Simulation summary

## ZrVSn (P4/nmm)
hybrid DFT (HSE06) results
cell volume (Z = 2): 115.6 Å³

## CaPbSn2O6 (Fm-3m)
DFT (r2SCAN) results
cell volume: 532.8 Å³
number of atoms in the cell: 40

## rocksalt AgBr (Fm-3m)
vdW-DF2 results
cell volume: 220.3 Å³
number of formula units Z: 4

## Be2Cd2SeTe3 (Fmm2)
optPBE-vdW results
cell volume: 886.6 Å³
number of formula units Z: 4

## Ga5N4P (R3m)
rMS-RPBEl results
cell volume (hexagonal axes): 395.4 Å³
number of formula units Z: 3

## Rb3TbF6 (I4/mmm)
DFT (r2SCAN) results
cell volume: 475.6 Å³
number of formula units Z: 2
volume per atom: 23.78 Å³

## Mg2Zn3SSe4 (Cm)
hybrid DFT (HSE06) results
cell volume: 474.1 Å³
number of formula units Z: 2

## SrRu2As2 (I4/mmm)
PET-OMat-S (machine-learned potential) results
cell volume: 202.1 Å³
number of atoms in the cell: 10